First-principles data

With r²SCAN, we obtain for monoclinic Sc$_5$TiN$_6$ (space group C2/m) a unit cell volume (Z = 2) of 263.3 Å³ and a volume per atom of 10.97 Å³.
With BLYP, we obtain for rhombohedral ScAl$_3$O$_6$ (space group R3) a volume of the conventional unit cell (hexagonal axes) of 290.6 Å³ and a number of formula units Z of 3.
With WC, we obtain for trigonal VMoSi$_2$C$_4$ (space group P3m1) a conventional cell volume (8 atoms) of 89.75 Å³.
With r²SCAN+D3, we obtain for dhcp lanthanum a volume of the conventional unit cell (4 atoms) of 143.4 Å³.